DFT results

crystal; symmetry; system; method; result; measured
rhenium boride Re3B; Cmcm, no. 63; -; DFT-PBEsol; magnetic moment 0.00 μ_B/atom; -
Ba4ZrTiSn2O12; I4/mmm, no. 139; -1% biaxial strain in the (100) plane; DFT-PBEsol; "strain energy 3.189 meV/atom; average in-plane normal stress (+ tensile, − compressive) -3.451 GPa"; -
calcium magnesium antimonide CaMg2Sb2; P-3m1, no. 164; -; r²SCAN+rVV10; "density 3.92 g cm⁻³; ΔE vs. competing phases -102 meV/atom; cohesion energy 3.17 eV per atom"; density 3.95 g/cm³ (Al2CaSi2 type, direct density measurement)
SrTe; P63/mmc; -; r²SCAN with independent particles and HSE06's gap; "IPA optical dielectric constant 5.27; Abbe value 10.3; polarization anisotropy of the absorption onset 0.04 eV; maximum theoretical power conversion efficiency (PCE) of a solar absorber layer 500 nm thick 2.7 %; absorption coefficient at 589 nm 0.00 per μm"; -
beta-LiAl; -; +3% uniaxial strain along [111], other dimensions held; DFT-PBEsol; "mean nearest-neighbour (NN) spacing 2.744 Å; distance from lithium to the closest atom in its first coordination shell 2.742 Å; longest Li bond length in the first coordination shell 2.829 Å"; -
LiAl3P2S2; Pmc2_1, no. 26; -; an optimally tuned hybrid; calculated E_gap 3.88 eV; -
KAlSiO4; R3, no. 146; -; DFT-r2SCAN; "density 2.45 g cm⁻³; cohesion energy 5.93 eV per atom"; KAlSiO4 (kaliophilite, orthorhombic): density 2.6 g/cm³
sodium yttrium sulfide NaYS2; R-3m, no. 166; -; DFT-PBEsol; "unit-cell parameter a 3.935 Å; c lattice constant 19.77 Å; density 3.308 g cm⁻³; mean nearest-neighbour (NN) spacing 2.765 Å"; a = 3.968, c = 19.89 Å (α-NaFeO2 type, X-ray diffraction)
cubic perovskite CsMgH3; -; start: HSE06; G0W0@HSE06; "minimum direct G0W0 band gap (HSE06 starting point) 6.35 eV; G0W0 offset of the lowest direct gap above the band gap (HSE06 starting point) 2.02 eV"; -
cesium rubidium iron fluoride Cs5Rb2Fe2F11; Cmmm, no. 65; -; r²SCAN+U; "density 4.51 g cm⁻³; ΔE vs. competing phases 55 meV/atom"; -
potassium sodium lithium sulfide KNaLi12S7; P4/nmm, no. 129; -; r²SCAN+rVV10; enthalpy of formation -1.48 eV per atom; -
MgCN2; R-3m, no. 166; -; DFT-r2SCAN; ion-clamped dielectric constant (r²SCAN) 3.19; -